Calculated properties

At the optB86b-vdW level, orthorhombic LiReO4 (lithium rhenate(VII)) (space group Cmcm) shows a unit-cell volume (24 atoms) of 319.0 Å³ and a volume per atom of 13.29 Å³.
At the r²SCAN level, tetragonal Hf2Pt3Zn (space group P4mm) shows a unit cell volume (Z = 1) of 102.3 Å³.